Simulation summary

When the 99Ru Mössbauer spectrum of Hf2Ru3Sn (P4/mmm) is calculated with DFT-r2SCAN, the mean IS (vs. metallic Ru) is -0.35 mm/s.

We ran DFT-r2SCAN on the 99Ru nuclear gamma resonance (NGR) spectrum of Nb6Ru5Ir (Cm) and found that its mean IS (vs. metallic Ru) is 0.02 mm/s.